Calculated properties

| compound | space group | method | result |
|---|---|---|---|
| Mo5VB4 | P4/m | r2SCAN meta-GGA | electrons per atom (filled shells, V 3d) 3.8; band centre from the Fermi level (filled shells, V 3d) -2.44 eV; electrons per atom (filled shells, Mo 4d) 5.1; band centre from the Fermi level (filled shells, Mo 4d) -3.65 eV; electrons per atom (filled shells, B 2p) 2.5; band centre from the Fermi level (filled shells, B 2p) -4.66 eV |
| La7B | P2_1/m | r2SCAN meta-GGA | computed band gap 0.00 eV |
| RhTl3F7 | P1 | HSE06 hybrid DFT | sizes of the largest moments within atomic spheres (Rh) 0.58 μB |
| Sn4Zn3AuSr2 | P-4m2 | r2SCAN meta-GGA | electrons per atom (filled shells, Au 5d) 9.7; band centre from the Fermi level (filled shells, Au 5d) -4.87 eV; electrons per atom (filled shells, Zn 3d) 10; band centre from the Fermi level (filled shells, Zn 3d) -7.70 eV; electrons per atom (filled shells, Sn 5s) 1.7; band centre from the Fermi level (filled shells, Sn 5s) -7.43 eV |